Computed values

compound & symmetry & theory & remark & result \\
\hline
akermanite dicalcium magnesium disilicate & - & HSEsol & - & ion-clamped dielectric constant 2.69 \\
CrLa$_{3}$N$_{5}$ & I4/mcm & r2SCAN meta-GGA & has imaginary modes & ion-clamped dielectric constant 9.45; refractive index n 3.07; optical birefringence 0.118; reflectivity below the band gap 0.259; high-frequency polarizability α$_{∞}$ 23.4 Å³ per formula unit; max. polar LO freq. 872 cm⁻¹ \\
double perovskite strontium yttrium tantalate & - & r2SCAN+D3 & - & ion-clamped dielectric constant 4.04 \\
Al$_{2}$Cu$_{2}$Te$_{3}$S & C2 & HSE06 hybrid DFT & - & ion-clamped dielectric constant 7.37; refractive index n 2.71; optical birefringence 0.013; reflectivity below the band gap 0.213; high-frequency polarizability α$_{∞}$ 31.9 Å³ per formula unit \\